DFT results

[PBEsol+DMFT] MoTiC(11-20) surface in R3m, film 6.0 angstroms in thickness: γel = 7.638 mJ/(mol K²)
[DFT (r2SCAN)] CoLa3C4 in C2/m: convex hull distance ΔE_hull = 0.0 meV atom⁻¹, energy of cohesion = 6.19 eV per atom, DOS at EF = 0.19 per eV per atom, bare Sommerfeld coefficient = 3.60 mJ/(mol K²), ρ_calc = 6.39 g/cc
[DFT-PBEsol] Ge3Sn in R3m: lowest q = 0 optical phonon frequency ν_opt (minus sign if imaginary) = 48.42 cm-1, orientation-averaged linear thermal expansion coefficient αL(300 K) = 6.944 ×10⁻⁶ K⁻¹, α⊥c(300 K) = 6.931 ×10⁻⁶ K⁻¹, αc at 300 K = 6.971 ×10⁻⁶ K⁻¹, overall Grueneisen parameter (T = 300 K) = 0.798, CP(T = 300 K) = 94.68 J/(mol K)
[PET-MAD, harmonic, on a structure that the potential relaxed and DFT didn't] La2Ca2O5 in P-3: edge ratio ν_high/ν_low of the lowest-lying vibrational band gap predicted by an ML potential (1 for a gapless spectrum) = 1, MLIP zero-point energy E_ZPE = 48.9 meV atom⁻¹, vibrational entropy at 298 K from a machine-learning potential = 219.6 J/(mol K)